PET-OMat-S (machine-learned potential) gives Ga3P2Sb [Imm2, orthorhombic] a volume of the conventional unit cell (Z = 2) of 282.9 Å³. MS2 predicts that In3GaAs2Sb2 [Amm2, orthorhombic] has a unit-cell volume of 477.9 Å³ and a number of formula units Z of 2. DFT-PBEsol gives Cs3AgAuI [I4/mmm, tetragonal] a unit-cell volume (Z = 4) of 979.6 Å³. DFT (LDA) gives Mg2AsN3 [Cmc2_1, orthorhombic] a conventional cell volume of 283.5 Å³ and a number of atoms in the cell of 24. DFT-r2SCAN gives Ta4Zr2C3 [P31m, trigonal] a cell volume of 132.9 Å³ and a number of formula units Z of 1. DFT-PBEsol predicts that alumina (Al2O3) [Pnma, orthorhombic] (remark: doubtful: a label or description may not fit the structure that was computed) has a cell volume of 217.1 Å³ and a number of atoms in the cell of 20. DFT-PBEsol predicts that NiPd2Sn [P4/mmm, tetragonal] has a volume of the conventional unit cell (4 atoms) of 58.78 Å³ and a volume per atom of 14.69 Å³. DFT-r2SCAN gives Cu9Be5AuSi5S20 [I-4, tetragonal] a unit-cell volume (Z = 2) of 1342 Å³ and a volume per atom of 16.77 Å³. r2SCAN+SOC gives In2NSb [P3m1, trigonal] a volume of the conventional unit cell (Z = 3) of 274.9 Å³. DFT-HSE06 gives CsCl-type plutonium monotelluride a unit cell volume (2 atoms) of 57.52 Å³. DFT-r2SCAN predicts that ScInSiGeO7 [P1] has a volume of the conventional unit cell (Z = 1) of 135.2 Å³ and a volume per atom of 12.29 Å³. DFT-PBE predicts that chalcopyrite beryllium silicon nitride has a volume of the unit cell of 135.5 Å³ and a number of atoms in the cell of 16. r2SCAN+U predicts that Sr3Mo2O7 [Immm, orthorhombic] has a unit cell volume (24 atoms) of 329.3 Å³ and a volume per atom of 13.72 Å³. DFT-PBEsol predicts that Mo2Co5Ni [Amm2, orthorhombic] has a unit-cell volume of 178.0 Å³ and a number of formula units Z of 2. PET-MAD-S 1.6 (machine-learned potential) predicts that AlSc4N5 [I4/m, tetragonal] has a cell volume of 214.5 Å³, a number of formula units Z of 2 and a volume per atom of 10.73 Å³. B3LYP predicts that CsPbI2Br [Pnma, orthorhombic] has a cell volume V (Z = 4) of 986.4 Å³. MACE-MPA-0 (machine-learned potential) gives CuAl4 [I4/m, tetragonal] a unit cell volume (10 atoms) of 153.8 Å³. PET-OMat-S+D3(BJ) (machine-learned potential) gives InGaS2 [P-6m2] a volume of the unit cell of 190.7 Å³, a number of formula units Z of 2 and a volume per atom of 23.84 Å³. DFT-r2SCAN gives NaRh(CO3)2 [R-3] a unit cell volume (hexagonal axes) of 309.6 Å³ and a number of atoms in the cell of 30. DFT-r2SCAN gives TiIrAgCu [F-43m, cubic] a cell volume V of 233.2 Å³, a number of atoms in the cell of 16 and a volume per atom of 14.58 Å³. DFT-r2SCAN predicts that rocksalt dysprosium monoselenide has a unit cell volume (8 atoms) of 188.3 Å³ and a volume per atom of 23.54 Å³. PET-OMat-S (machine-learned potential) predicts that IrAgCu3 [Cm] has a cell volume (10 atoms) of 137.0 Å³ and a volume per atom of 13.70 Å³. DFT-PBE gives CsScBrCl2 [P4/mmm, tetragonal] a unit-cell volume (Z = 1) of 147.3 Å³. DFT-r2SCAN gives HfRh4Al3 [R-3m, rhombohedral] a volume of the conventional unit cell (hexagonal axes, 24 atoms) of 343.2 Å³ and a volume per atom of 14.30 Å³. DFT-r2SCAN gives MnFe8 [I4/mmm, tetragonal] a cell volume V (18 atoms) of 213.8 Å³. WC predicts that antimony oxysulfide (Sb2OS2) [Cmc2_1, orthorhombic] (remark: doubtful: it relaxed to a cell whose proportions differ from the given one's by over 8%) has a volume of the unit cell of 417.8 Å³ and a number of formula units Z of 4. AM05 gives calcium fluoride (CaF2) [Fm-3m, cubic] a unit cell volume (12 atoms) of 161.9 Å³ and a volume per atom of 13.49 Å³. DFT-r2SCAN gives SrLa3Al8 [R3m] a unit-cell volume (hexagonal axes) of 812.9 Å³ and a number of formula units Z of 3. DFT-PBE predicts that KNaGe7 [P3m1, trigonal] has a unit cell volume (Z = 1) of 201.9 Å³. DFT-r2SCAN predicts that hcp Y [P63/mmc] has a cell volume of 67.48 Å³ and a number of atoms in the cell of 2. LAK predicts that KBaP [P6_3/mmc, hexagonal] has a unit cell volume (6 atoms) of 191.4 Å³. DFT-PBEsol predicts that WV2 [Fd-3m, cubic] has a unit cell volume (24 atoms) of 331.6 Å³.